Compound; Symmetry; Functional; Longitudinal elastic constant supplied to AMSET [GPa]
zinc indium selenide (ZnIn₂Se₄); I4̄; strained cells' stresses (r²SCAN+rVV10); 65
wurtzite zinc(II) oxide; -; strained cells' stresses (r²SCAN); 206